Calculated properties

crystal & space group & method & result \\
\hline
Ta6CN2 & P-31m & r²SCAN & calculated band gap with SOC 0.00 eV \\
As2 Ca1 Cu2 & P4/nmm & r²SCAN & compression modulus 88 GPa \\